AgCoInF6 (space group P-31c) / r2SCAN+U / rms thermal displacement of Ag atoms parallel to c at 298 K 0.125 Å / root mean square atomic displacement (Ag, ⊥ c, 298 K) 0.133 Å / rms thermal displacement of Co atoms parallel to c at 298 K 0.151 Å / root mean square atomic displacement (Co, ⊥ c, 298 K) 0.104 Å / rms thermal displacement of In atoms parallel to c at 298 K 0.145 Å / root mean square atomic displacement (In, ⊥ c, 298 K) 0.102 Å
Y3Mg3RhIr2 (space group P-62m) / r2SCAN / electric field gradient Vzz at Rh -0.45 ×10²¹ V/m² / EFG asymmetry (Rh) 0.00
RbAuF6 (space group R-3) / HSE06 / calculated band-gap energy 4.52 eV
ordered ZnSnAs1.5P0.5 (space group C2), substitutional aluminum impurity at the tin site / r2SCAN+rVV10 with HSE06 band edges / trap level Et − Ev (-/0) 0.02 eV / trap depth Ec − Et (-/0) 0.95 eV